{"formula": "ordered Cs₀.₅Rb₁.₅OsO₄", "sg": "#164", "xc": "DFT-r2SCAN", "electric field gradient V_zz at Cs [×10²¹ V/m²]": -18.4, "Cs-site field-gradient asymmetry parameter": 0.01, "unsigned quadrupole coupling constant (QCC) of Cs [MHz]": 1.53, "highest-frequency Cs NQR line [MHz]": 0.327}
{"formula": "Fe₃Ni", "sg": "#123", "xc": "DFT-r2SCAN", "shear modulus [GPa]": 82, "Young's modulus [GPa]": 214}